DFT (r2SCAN) run on CuFeO(OH)2F (Cc) finished: net moment per formula unit = 0.00 μB
DFT (r2SCAN) run on NiTaB (Pnma) finished: net moment per formula unit = 0.00 μB
DFT (r2SCAN) run on SrSiN2 (Cmce) finished: net moment per formula unit = 0.00 μB
r2SCAN+rVV10 run on FeCeSi (P4/nmm) finished: net moment per formula unit = 0.36 μB
DFT (r2SCAN) run on Ru₂CoScC (P4/mmm) finished: net moment per formula unit = 0.00 μB
DFT (r2SCAN) run on AuZr₄C₃ (P6₃/mmc) finished: net moment per formula unit = 0.51 μB
hybrid DFT (HSE06) run on BeZnS₂ (I4̄2d) finished: net moment per formula unit = 0.00 μB
DFT (r2SCAN) run on PtTl₂F₆ (P3̄m1) finished: net moment per formula unit = 0.00 μB
DFT (r2SCAN) run on SrKSb (F4̄3m) finished: net moment per formula unit = 0.00 μB
DFT (r2SCAN) run on Cu₃O₂ (R3̄m) finished: net moment per formula unit = 0.96 μB
DFT (r2SCAN) run on InGeO3 (P-31m) finished: net moment per formula unit = 0.00 μB
WC run on CrCoP₂ (Pmc2₁) (remark: other calculations of this phase find no net moment) finished: net moment per formula unit = 0.90 μB
OFR2 run on Ti6TaZn3Ga18 (P4mm) finished: net moment per formula unit = 0.00 μB
DFT (r2SCAN) run on ZnK₂SiTe₄ (I4̄) finished: net moment per formula unit = 0.00 μB
DFT-PBE run on IrCo₃SiGe (Pm) (remark: another spin order may be lower) finished: net moment per formula unit = 1.69 μB
hybrid DFT (HSE06) run on NiFeAs (P6̄2m) (remark: not the ground state) finished: net moment per formula unit = 3.01 μB
DFT (r2SCAN) run on beta-SiB₃ finished: net moment per formula unit = 0.00 μB
r2SCAN+rVV10 run on BiNaSe₂ (R3̄m) finished: net moment per formula unit = 0.00 μB
r2SCAN+U run on YAlB₂O₆ (R3̄) finished: net moment per formula unit = 0.00 μB
DFT (r2SCAN) run on Ti2Nb2C3 (R-3m) finished: net moment per formula unit = 0.00 μB
DFT (r2SCAN) run on La3Sc2Ag3 (Immm) finished: net moment per formula unit = 1.87 μB
r2SCAN-L run on Al₂FeMn (P4/mmm) (remark: other calculations of this phase find no net moment) finished: net moment per formula unit = 2.50 μB
DFT (LDA) run on Ga₂CoFe₄ (R3̄m) finished: net moment per formula unit = 7.66 μB
r2SCAN+U run on MnPO₄F (P1̄) finished: net moment per formula unit = 3.00 μB
hybrid DFT (HSE06) run on Co₄NbHf₅ (P4/mmm) (remark: another spin order may be lower) finished: net moment per formula unit = 4.04 μB
r2SCAN+rVV10 run on TiMnTlTe₃ (P2₁/m) finished: net moment per formula unit = 0.00 μB
r2SCAN+U run on VOClF (Ima2) finished: net moment per formula unit = 1.0 μB
DFT (r2SCAN) run on A15 Mo₃Ge finished: net moment per formula unit = 0.00 μB
optB86b-vdW run on LuCl₂F (Immm) finished: net moment per formula unit = 0.00 μB
r2SCAN+U run on Li2CrVO4 (Imma) finished: net moment per formula unit = 1.00 μB
DFT (r2SCAN) run on GaTaMn₂ (Fm3̄m) finished: net moment per formula unit = 5.0 μB
r2SCAN+D3 run on V₃MgO₆ (P1̄) (remark: the magnetic order is undecided) finished: net moment per formula unit = 0.00 μB